DFT results

Task: estimate the SCAN result for orthorhombic Hf-Re-W-Pt compound Hf6Re2WPt3 (space group #65) (remark: doubtful: it includes the strain energy of another functional's geometry).
Answer: energy relative to the composition-weighted average of Hf2RePt and Hf2WPt in their P4/mmm forms -3.581 meV/atom